[r2SCAN] xenotime ErPO4, temperature: 300 K: cubic anharmonic force as a percentage of the harmonic force at classical thermal displacements = 12, percent of heat-carrying phonon scattering due to four-phonon processes = 5, wave-like tunneling share of κL in percent = 2
[r2SCAN] Ir0.5Ni0.5Ge (#62), random substitutional alloy: mixing energy = -25.4 meV per atom, regular solution parameter Ω = -0.204 eV per shared site, D_calc = 11.3 g/cc, relative volume of mixing ΔV_mix/V_Vegard = 0.9 %
[r²SCAN+U] NdMg2FeO6 (Pc) (remark: 4f levels left out): calculated lowest direct bandgap = 1.57 eV
[r2SCAN] La2NiRh3Ge4 (#115): ρλ along the worst axis = 50.0 ×10⁻¹⁶ Ω m²